Calculated properties

## ScNi2Si in P63/mmc
r2SCAN results
unscreened Drude plasma energy: 4.76 eV
smallest eigenvalue of the unscreened plasma frequency tensor: 2.97 eV
lowest plasmon excitation energy: 16.10 eV
αs (opaque sample): 44 %
visible transmittance T_vis at a film thickness of 10 nm: 36 %
width of the hyperbolic region: 0.10 eV

## Ba3Pt2Sb3 in Cmcm
r2SCAN+rVV10 results
unscreened Drude plasma energy: 1.93 eV
smallest eigenvalue of the unscreened plasma frequency tensor: 0.49 eV
lowest plasmon excitation energy: 11.65 eV
αs (opaque sample): 58 %
visible transmittance T_vis at a film thickness of 10 nm: 34 %
width of the hyperbolic region: 0.19 eV

## Sr2RhCu2 intermetallic in Immm
r2SCAN results
unscreened Drude plasma energy: 3.94 eV
smallest eigenvalue of the unscreened plasma frequency tensor: 2.67 eV
lowest plasmon excitation energy: 6.07 eV
quasi-static Q_LSPR (−ε1/ε2) at 633 nm: 0.19
αs (opaque sample): 46 %
visible transmittance T_vis at a film thickness of 10 nm: 34 %

## Ca2YHfAs4 in P2/m
r2SCAN results
unscreened Drude plasma energy: 2.88 eV
smallest eigenvalue of the unscreened plasma frequency tensor: 2.31 eV
lowest plasmon excitation energy: 16.11 eV
αs (opaque sample): 61 %
visible transmittance T_vis at a film thickness of 10 nm: 42 %
width of the hyperbolic region: 0.00 eV

## Y3Pt7Ga4 intermetallic in C2/m
r2SCAN results
unscreened Drude plasma energy: 3.09 eV
smallest eigenvalue of the unscreened plasma frequency tensor: 2.56 eV
lowest plasmon excitation energy: 13.80 eV
αs (opaque sample): 44 %
visible transmittance T_vis at a film thickness of 10 nm: 24 %
width of the hyperbolic region: 0.00 eV

## CaIrIn4 intermetallic in Pmma
r2SCAN results
unscreened Drude plasma energy: 3.53 eV
smallest eigenvalue of the unscreened plasma frequency tensor: 3.00 eV
lowest plasmon excitation energy: 12.60 eV
αs (opaque sample): 43 %
visible transmittance T_vis at a film thickness of 10 nm: 13 %
width of the hyperbolic region: 0.00 eV

## WNi2Rh2 intermetallic in C2/m
r2SCAN results
unscreened Drude plasma energy: 4.07 eV
smallest eigenvalue of the unscreened plasma frequency tensor: 3.89 eV
quasi-static Q_LSPR (−ε1/ε2) at 633 nm: 0.04
αs (opaque sample): 34 %
visible transmittance T_vis at a film thickness of 10 nm: 12 %
width of the hyperbolic region: 0.00 eV

## magnesium palladium platinum boride MgPd2PtB in P4/mmm
r2SCAN results
unscreened Drude plasma energy: 4.64 eV
lowest plasmon excitation energy: 15.17 eV
quasi-static Q_LSPR (−ε1/ε2) at 633 nm: 0.08
αs (opaque sample): 42 %
visible transmittance T_vis at a film thickness of 10 nm: 21 %
width of the hyperbolic region: 0.00 eV

## MoNi3Pt3 intermetallic in P63/m
r2SCAN results
unscreened Drude plasma energy: 2.57 eV
smallest eigenvalue of the unscreened plasma frequency tensor: 2.47 eV
quasi-static Q_LSPR (−ε1/ε2) at 633 nm: 0.29
αs (opaque sample): 31 %
visible transmittance T_vis at a film thickness of 10 nm: 13 %
width of the hyperbolic region: 0.00 eV

## ZnGaAl4 intermetallic in Cmcm
r2SCAN results
unscreened Drude plasma energy: 8.49 eV
smallest eigenvalue of the unscreened plasma frequency tensor: 8.30 eV
lowest plasmon excitation energy: 14.78 eV
quasi-static Q_LSPR (−ε1/ε2) at 633 nm: 1.6
αs (opaque sample): 12 %
visible transmittance T_vis at a film thickness of 10 nm: 9 %

## strontium gallium nitride SrGaN in P4/nmm
r2SCAN results
unscreened Drude plasma energy: 3.41 eV
smallest eigenvalue of the unscreened plasma frequency tensor: 1.98 eV
lowest plasmon excitation energy: 0.77 eV
interband threshold energy Eib: 0.76 eV
width of the transparent region above the plasmon frequency: 0.00 eV
αs (opaque sample): 59 %

## Ca2IrZn intermetallic in Amm2
r2SCAN results
unscreened Drude plasma energy: 3.70 eV
smallest eigenvalue of the unscreened plasma frequency tensor: 2.80 eV
lowest plasmon excitation energy: 6.51 eV
quasi-static Q_LSPR (−ε1/ε2) at 633 nm: 0.38
αs (opaque sample): 46 %
visible transmittance T_vis at a film thickness of 10 nm: 33 %

## lanthanum nickel phosphide La2Ni4P3 in I-4m2
r2SCAN results
unscreened Drude plasma energy: 2.44 eV
smallest eigenvalue of the unscreened plasma frequency tensor: 1.44 eV
lowest plasmon excitation energy: 15.40 eV
αs (opaque sample): 50 %
visible transmittance T_vis at a film thickness of 10 nm: 29 %
width of the hyperbolic region: 0.01 eV

## Mg2Pd5Ag intermetallic in Pbam
r2SCAN results
unscreened Drude plasma energy: 4.98 eV
smallest eigenvalue of the unscreened plasma frequency tensor: 4.91 eV
quasi-static Q_LSPR (−ε1/ε2) at 633 nm: 0.24
αs (opaque sample): 36 %
visible transmittance T_vis at a film thickness of 10 nm: 27 %
width of the hyperbolic region: 0.00 eV

## Fe6CoPd intermetallic in R-3m
r2SCAN results
unscreened Drude plasma energy: 5.83 eV
lowest plasmon excitation energy: 8.63 eV
quasi-static Q_LSPR (−ε1/ε2) at 633 nm: 0.19
αs (opaque sample): 35 %
visible transmittance T_vis at a film thickness of 10 nm: 22 %
width of the hyperbolic region: 0.00 eV

## TaMoAu intermetallic in P21/m
r2SCAN results
unscreened Drude plasma energy: 3.09 eV
smallest eigenvalue of the unscreened plasma frequency tensor: 2.63 eV
lowest plasmon excitation energy: 14.02 eV
αs (opaque sample): 44 %
visible transmittance T_vis at a film thickness of 10 nm: 17 %
width of the hyperbolic region: 0.00 eV

## TiCr4Al intermetallic in F-43m
r2SCAN results
unscreened Drude plasma energy: 4.09 eV
lowest plasmon excitation energy: 20.06 eV
quasi-static Q_LSPR (−ε1/ε2) at 633 nm: 0.10
αs (opaque sample): 34 %
visible transmittance T_vis at a film thickness of 10 nm: 12 %
average imaginary part of the interband relative permittivity (800–2500 nm): 57

## Y2FeIr4B4 in Fmmm
r2SCAN results
unscreened Drude plasma energy: 2.85 eV
smallest eigenvalue of the unscreened plasma frequency tensor: 2.72 eV
lowest plasmon excitation energy: 18.53 eV
αs (opaque sample): 49 %
visible transmittance T_vis at a film thickness of 10 nm: 22 %
width of the hyperbolic region: 0.00 eV

## Ta2NbPt8 intermetallic in C2/m
r2SCAN results
unscreened Drude plasma energy: 2.59 eV
smallest eigenvalue of the unscreened plasma frequency tensor: 2.14 eV
lowest plasmon excitation energy: 13.39 eV
αs (opaque sample): 42 %
visible transmittance T_vis at a film thickness of 10 nm: 16 %
width of the hyperbolic region: 0.00 eV

## LaPdAgSn2 intermetallic in I-4m2
r2SCAN results
unscreened Drude plasma energy: 5.14 eV
smallest eigenvalue of the unscreened plasma frequency tensor: 4.59 eV
lowest plasmon excitation energy: 12.16 eV
αs (opaque sample): 46 %
visible transmittance T_vis at a film thickness of 10 nm: 33 %
width of the hyperbolic region: 0.00 eV

## Ba3Pt2Sn4 intermetallic in C2/m
r2SCAN results
unscreened Drude plasma energy: 2.74 eV
smallest eigenvalue of the unscreened plasma frequency tensor: 1.79 eV
lowest plasmon excitation energy: 10.64 eV
αs (opaque sample): 51 %
visible transmittance T_vis at a film thickness of 10 nm: 34 %
width of the hyperbolic region: 0.00 eV

## Y3Ag3SbS8 in R-3m
r2SCAN results
unscreened Drude plasma energy: 1.64 eV
smallest eigenvalue of the unscreened plasma frequency tensor: 0.14 eV
lowest plasmon excitation energy: 16.31 eV
interband threshold energy Eib: 0.69 eV
αs (opaque sample): 78 %
visible transmittance T_vis at a film thickness of 10 nm: 75 %

## La3Pd4In2 intermetallic in C2/m
r2SCAN results
unscreened Drude plasma energy: 3.17 eV
smallest eigenvalue of the unscreened plasma frequency tensor: 2.64 eV
lowest plasmon excitation energy: 11.17 eV
quasi-static Q_LSPR (−ε1/ε2) at 633 nm: 0.32
αs (opaque sample): 43 %
visible transmittance T_vis at a film thickness of 10 nm: 38 %

## tantalum cobalt boride TaCo3B2 in P6/mmm
r2SCAN results
unscreened Drude plasma energy: 5.13 eV
smallest eigenvalue of the unscreened plasma frequency tensor: 3.03 eV
lowest plasmon excitation energy: 16.90 eV
quasi-static Q_LSPR (−ε1/ε2) at 633 nm: 0.19
αs (opaque sample): 38 %
visible transmittance T_vis at a film thickness of 10 nm: 23 %